Computed values

At the DFT-r2SCAN level, hexagonal O22Sn5W8 (P63/m, no. 176) shows a cell volume V (70 atoms) of 965.3 Å³.
At the DFT-PBEsol level, Co2HfSi2 (I4/mmm) shows a unit cell volume (Z = 2) of 129.7 Å³.